| Formula | Symmetry | Theory | Remark | Result |
|---|---|---|---|---|
| Y3Pt2In3 | P-62m | r²SCAN | metallic, and in good metals electrons carry most of the heat | bulk over shear modulus 2.31; longitudinal sound speed 3.95 km/s; transverse sound speed 2.07 km/s; mean sound speed 2.31 km/s; Debye temperature 241 K; minimum lattice thermal conductivity 0.55 W/(m K) |
| Y2Ni4As3P | P-4m2 | r²SCAN | - | interband ε2 (3 eV) 12; interband ε2 (5 eV) 9.3 |